Calculated properties

[r²SCAN] Fe2MoAl in Fm-3m, (111) surface, ending in Al over Fe and, on the other side, ending in Fe over Mo: mean surface excess energy per unit area = 2.65 J/m², mean tensile surface stress averaged over in-plane directions = 1.2 N/m
[r²SCAN] C14 WBe2 in P63/mmc, (10-11) surface, ending in WBe over Be and, on the other side, ending in W over 2 Be: mean surface excess energy per unit area = 3.65 J/m², mean tensile surface stress averaged over in-plane directions = 2.6 N/m
[r²SCAN] (0001)-oriented hexagonal Al3La2Rh surface in P6_3/mmc, #194, Rh termination above La and, on the other side, La termination above 3 Al: mean surface excess energy per unit area = 1.38 J/m², mean tensile surface stress averaged over in-plane directions = 2.7 N/m
[r²SCAN] (100)-oriented cubic EuInPt4 surface in F-43m, #216, Eu termination above 2 Pt and, on the other side, 2 Pt termination above In: mean surface excess energy per unit area = 1.53 J/m², mean tensile surface stress averaged over in-plane directions = 2.4 N/m
[r²SCAN] V3Zn2 in I4/mmm, (001) surface, ending in V over V and, on the other side, ending in Zn over V and Zn: mean surface excess energy per unit area = 2.12 J/m², mean tensile surface stress averaged over in-plane directions = 1.4 N/m
[r²SCAN] (011)-oriented orthorhombic Ca2MgNi2 surface in Immm, #71, Mg termination above CaNi and, on the other side, CaNi termination above CaNi: mean surface excess energy per unit area = 0.90 J/m², mean tensile surface stress averaged over in-plane directions = 0.6 N/m
[r²SCAN] (001)-oriented monoclinic CoFeSn2 surface in P2/m, #10, CoSn termination above Sn and 2 Fe and, on the other side, Sn termination above FeCo: mean surface excess energy per unit area = 1.18 J/m², mean tensile surface stress averaged over in-plane directions = 0.4 N/m
[r²SCAN+rVV10] (001)-oriented tetragonal In2Te4Zn surface in I-4, #82, a half-occupied layer of In termination above 2 Te: mean surface excess energy per unit area = 0.59 J/m², position of filled surface states above the valence band edge = 0.10 eV, unoccupied surface-state position below the conduction band edge = 0.34 eV, mean tensile surface stress averaged over in-plane directions = 0.6 N/m
[r²SCAN] BaBi2F8 in C2/m, (001) surface, ending in BaF2 over F and, on the other side, ending in F over 2 F: mean surface excess energy per unit area = 0.45 J/m², unoccupied surface-state position below the conduction band edge = 0.18 eV, mean tensile surface stress averaged over in-plane directions = -0.1 N/m
[r²SCAN] (111)-oriented cubic SmZn surface in Pm-3m, #221, Zn termination above Sm and, on the other side, Sm termination above Zn: mean surface excess energy per unit area = 1.17 J/m², mean tensile surface stress averaged over in-plane directions = 0.9 N/m
[r²SCAN+rVV10] (01-12)-oriented rhombohedral CdCl6K4 surface in R-3c, #167, Cl termination above 2 K and, on the other side, Cl termination above K: mean surface excess energy per unit area = 0.35 J/m², position of filled surface states above the valence band edge = 0.71 eV, mean tensile surface stress averaged over in-plane directions = 0.1 N/m
[r²SCAN] CuInTiS4 in Imma, (110) surface, ending in Cu over InTiS4 and, on the other side, ending in InTiS4 over Cu: mean surface excess energy per unit area = 0.45 J/m², mean tensile surface stress averaged over in-plane directions = 0.7 N/m
[r²SCAN] (111)-oriented cubic CoIrMgTa surface in F-43m, #216, Co termination above Ta and, on the other side, Mg termination above Ir: mean surface excess energy per unit area = 2.33 J/m², mean tensile surface stress averaged over in-plane directions = 2.2 N/m
[r²SCAN+rVV10] Cd2Ge2As3P in C2, (11-1) surface, ending in P over CdGe and, on the other side, ending in As over Ge: mean surface excess energy per unit area = 0.74 J/m², mean tensile surface stress averaged over in-plane directions = 0.9 N/m
[r²SCAN] (110)-oriented cubic AlCMn3 surface in Pm-3m, #221, 2 Mn termination above MnAlC and, on the other side, MnAlC termination above 2 Mn: mean surface excess energy per unit area = 2.12 J/m², mean tensile surface stress averaged over in-plane directions = 1.6 N/m
[r²SCAN] (001)-oriented tetragonal AgBaMg2Pt surface in I4mm, #107, Ba termination above Pt and, on the other side, Ag termination above 2 Mg: mean surface excess energy per unit area = 0.76 J/m², mean tensile surface stress averaged over in-plane directions = 0.7 N/m
[r²SCAN] (001)-oriented monoclinic Cu2GeHgSSe3 surface in Cm, #8, a half-occupied layer of Cu termination above 2 Se and, on the other side, a half-occupied layer of Cu termination above Se: mean surface excess energy per unit area = 0.32 J/m², mean tensile surface stress averaged over in-plane directions = 0.1 N/m
[r²SCAN] (010)-oriented monoclinic MgO3Zn2 surface in Cc, #9, Zn2O2 termination above MgZnO2 and, on the other side, MgZnO2 termination above MgZnO2: mean surface excess energy per unit area = 1.25 J/m², position of filled surface states above the valence band edge = 0.21 eV, mean tensile surface stress averaged over in-plane directions = -0.9 N/m
[r²SCAN] (10-11)-oriented TiP-type AsZr surface, Zr termination above As and, on the other side, As termination above Zr and As: mean surface excess energy per unit area = 1.35 J/m², mean tensile surface stress averaged over in-plane directions = 0.8 N/m
[r²SCAN+rVV10] (100)-oriented monoclinic Cr2Te4Ti surface in C2/m, #12, Te termination above Ti and, on the other side, Te termination above Cr: mean surface excess energy per unit area = 0.82 J/m², mean tensile surface stress averaged over in-plane directions = 0.2 N/m
[r²SCAN] (0001)-oriented hexagonal FeGeSc surface in P-62m, #189, Fe3Ge2 termination above Sc3Ge and, on the other side, Sc3Ge termination above Fe3Ge2: mean surface excess energy per unit area = 1.88 J/m², mean tensile surface stress averaged over in-plane directions = 1.9 N/m
[r²SCAN] (40-1)-oriented monoclinic Ge5S4Se surface in C2/m, #12, S (out of SeS4) termination above 3 Ge (out of 5 Ge) and SeS4 and, on the other side, 2 Ge (out of 5 Ge) termination above SeS3 (out of SeS4) and 5 Ge: mean surface excess energy per unit area = 0.28 J/m², mean tensile surface stress averaged over in-plane directions = 0.4 N/m
[r²SCAN] (001)-oriented monoclinic Ba2GaSn3 surface in Cm, #8, Sn termination above Ba: mean surface excess energy per unit area = 0.43 J/m², mean tensile surface stress averaged over in-plane directions = 0.9 N/m
[r²SCAN] (110)-oriented tetragonal Mn7Pd9 surface in I4/mmm, #139, 4 Pd termination above Mn and, on the other side, Mn3Pd termination above 4 Pd: mean surface excess energy per unit area = 1.80 J/m², mean tensile surface stress averaged over in-plane directions = 1.2 N/m